DFT results

Cd₂Br₃F (space group #12) was studied in r²SCAN+rVV10, where its density-of-states mass md* for holes equals 3.7 m0, its effective DOS Nv (T = 300 K) equals 1.8e+20 per cm³ and its energy offset between the first and second valence bands equals 0.00 eV.

O substituting for N in ordered In₀.₇₅Ga₀.₂₅N (space group #8) (Wyckoff 2a, (x, y, z) = (0.43, 0, 0.1), μi fixed by the compound's decomposition products) was studied in r²SCAN with HSE06 band edges (remark: further charges may be stable; Its formation energy is below zero at every Fermi level, so either the crystal takes up this defect in bulk, or a competing phase that would limit it isn't listed), where its formation energy (charge +1, Fermi level at VBM) equals -1.48 eV and its formation energy (charge 0, Fermi level at VBM) equals -0.47 eV.

Ba2Mg3In (space group R-3m) was studied in r2SCAN, where its Ba 5p orbital occupancy per atom equals 6.0, its Ba 5p-band center vs. EF (occupied states) equals -14.03 eV, its In 5s orbital occupancy per atom equals 1.7, its In 5s-band center vs. EF (occupied states) equals -5.09 eV, its In 5p orbital occupancy per atom equals 3.4 and its In 5p-band center vs. EF (occupied states) equals -1.49 eV.

Within DD-r²SCANH with spin-orbit coupling, MgGa2Se4 (space group I-4) is found to have a difference between the lowest direct and fundamental band gaps (E_dir − Eg) in DD-r2SCANH of 0.00 eV.

Within r2SCAN, PdAg₁₂Au₃ intermetallic (space group #123) is found to have a Pd 4d orbital occupancy per atom of 9.6, a Pd 4d-band center vs. EF (occupied states) of -2.21 eV, an Ag 4d orbital occupancy per atom of 9.9, an Ag 4d-band center vs. EF (occupied states) of -4.68 eV, an Au 5d orbital occupancy per atom of 9.8 and an Au 5d-band center vs. EF (occupied states) of -4.35 eV.

TiNBr (space group #166) (-3% uniaxial deformation along [112̄0], cell otherwise fixed) was studied in rVV10, where its lowest zone-center optical phonon frequency (negative if imaginary) equals 77.68 1/cm.

SrTiN₂O₈ (space group #15) (-3.6% equibiaxial strain in (100)) was studied in r2SCAN (remark: doubtful), where its effective mass of electrons equals 3.52 m0.

Heusler Pd2ZrAl (space group Fm-3m) was studied in r2SCAN, where its crystallographic density Dx equals 8.30 g cm⁻³, its energy above the convex hull of competing phases equals 27 meV per atom, its cohesive energy equals 5.20 eV per atom and its electronic density of states at the Fermi level N(EF) equals 0.64 per eV per atom.

YZr₁₁Ti₁₂Ir₁₂ intermetallic (space group #8) was studied in r2SCAN, where its near-Fermi-level density of states (DOS, window half-width ≈ 0.4 eV) equals 0.723 states/eV per atom.

UNi5 (space group F-43m) (+3% biaxial strain in the (001) plane, other dimensions held) was studied in MACE-MPA-0 (machine-learned potential), where its ΔE vs. the undeformed cell equals 24.36 meV per atom and its mean in-plane stress (negative in compression) equals 9.413 GPa.

LaGaIrO6 (space group P-31c) was studied in r2SCAN, where its TCW equals -226 K.

Within r2SCAN, Sr2Co2P2N (space group C2/m) is found to have a principal EFG component Vzz at the Sr site of -1.40 ×10²¹ V/m², an asymmetry parameter of the electric field gradient at Sr of 0.56, a magnitude of the Sr quadrupole coupling constant of 10.3 MHz, a highest pure quadrupole resonance frequency of strontium of 1.68 MHz, a principal EFG component Vzz at the Co site of -4.11 ×10²¹ V/m² and an asymmetry parameter of the electric field gradient at Co of 0.65.

ScCo₆Sn₆ intermetallic (space group #191) was studied in r2SCAN, where its Sn 5p orbital occupancy per atom equals 2.9 and its Sn 5p-band center vs. EF (occupied states) equals -3.92 eV.

In the lab, ZnMnO3 (ilmenite, R-3) shows a Néel temperature of 18 K and a Curie-Weiss temperature of 6 K (dc susceptibility). Within r²SCAN+U, ZnMnO3 (space group C2/m) is found to have a TN of 30 K, a mean-field critical temperature of 64 K and a TCW of 16 K.

Within r2SCAN, Ra2AgF6 (space group Cmce) is found to have an Ag 4d orbital occupancy per atom of 9.3, a silver 4d band centre (filled states only, valence band top at zero) of -2.73 eV, a F 2p orbital occupancy per atom of 5.8 and a fluorine 2p band centre (filled states only, valence band top at zero) of -2.86 eV.

scandium germanide (Sc₅Ge₃) (space group #193) was studied in HSE06, where its near-Fermi-level density of states (DOS, window half-width ≈ 0.4 eV) equals 0.421 states/eV per atom.

Within PBEsol, BeAl2SiAs4 (space group I-42m) is found to have a second-order elastic constant C13 of 54.29 GPa, a second-order elastic constant C33 of 125.2 GPa, a second-order elastic constant C44 of 59.00 GPa, a polycrystalline Poisson's ratio ν (Hill average) of 0.245, a polycrystalline longitudinal sound velocity of 5.951 km/s and a shear sound speed (polycrystalline) of 3.458 km/s.

Within r2SCAN, Ba₂Au₃Al intermetallic (space group #25) is found to have a bulk modulus K of 48 GPa.

Within r²SCAN+rVV10, CmTlPo₂ (space group #166) is found to have a calculated lowest direct bandgap of 0.86 eV.

Li₂CuBrCl₂ (space group #36) was studied in r²SCAN shifted to the HSE06 gap, where its absorption threshold for vertical transitions at α = 1 μm⁻¹ equals 4.29 eV, its calculated E_onset − Eg equals 0.08 eV, its absorption threshold for vertical transitions at α = 10 μm⁻¹ equals 5.52 eV, its direct absorption coefficient at 589 nm equals 0.00 per μm and its ideal solar conversion efficiency of a 0.5 micron thick PV cell without phonon-assisted absorption equals 0.0 %.

I-42m Cu2ZnGeSe4(101) on P63/mmc GaSe(0001) was studied in r²SCAN+rVV10, where its interfacial work of separation equals 0.20 J/m², its minimum atom–atom distance between film and substrate equals 3.43 Å and its interface dipole equals -0.01 eV.

NiPtTeO₆ (space group #102) was studied in r²SCAN+U, where its E_above_hull equals 0.0 meV per atom, its crystallographic density Dx equals 8.13 g cm⁻³ and its formation energy E_f calculated with spin–orbit coupling (SOC) equals -1.074 eV per atom.

Y₂ZrNi₉ intermetallic (space group #166) was studied in r2SCAN, where its μ_Y equals -0.04 μ_B and its μ_Zr equals -0.10 μ_B.

calcium chromium vanadium oxide (Ca₂CrVO₇) (space group #8) was studied in r²SCAN+U and HSE06, where its highest polar LO phonon frequency equals 991 1/cm.

Within r²SCAN+rVV10, the TmIn₃ (111)/rhombohedral InSe (0001) interface is found to have a minimum atom–atom distance between film and substrate of 3.12 Å and an interface dipole of -0.214 eV.

Within r²SCAN+rVV10, amorphous As₄₅Ge₂₀Se₃₅ (remark: a learned potential made the glass; this method failed its lab check; its conductivities tend to be low) is found to have an Allen–Feldman κ at 100 K of 0.152 W/(m K), an Allen–Feldman κ at 150 K of 0.163 W/(m K), an Allen–Feldman κ at 200 K of 0.167 W/(m K), an Allen–Feldman κ at 250 K of 0.169 W/(m K), an Allen–Feldman κ at 400 K of 0.172 W/(m K) and an Allen–Feldman κ at 500 K of 0.173 W/(m K).

AlSiP₃ (space group #62) was studied in r2SCAN, where its E_above_hull equals 12 meV per atom, its cohesive energy equals 4.06 eV per atom and its crystallographic density Dx equals 2.76 g cm⁻³.

Within r²SCAN with HSE06 band edges, a ZrNi₃/AlGaN₂ (101̄0) Schottky junction (remark: this method failed its lab check) is found to have an electron Schottky barrier of 2.08 eV and a hole Schottky barrier of 2.10 eV.

Sc₂Ni₉Ga intermetallic (space group #123) was studied in PET-OMat-S (machine-learned potential), where its formation enthalpy equals -0.36 eV per atom.

Sc₂AgAu₃ intermetallic (space group #99) was studied in r2SCAN, where its principal EFG component Vzz at the Ag site equals -4.33 ×10²¹ V/m² and its asymmetry parameter of the electric field gradient at Ag equals 0.00.

lanthanum nickel silicide (LaNi₄Si) (space group #65) was studied in MACE-MPA-0 (machine-learned potential), where its formation enthalpy equals -0.54 eV per atom.

Experimentally, CdTiO3 (Pnma) has a shear modulus of 98 GPa (perovskite, isotropic aggregate value). Within r2SCAN, CdTiO3 (space group Pnma) is found to have a G-modulus of 98 GPa and a tensile modulus of 255 GPa.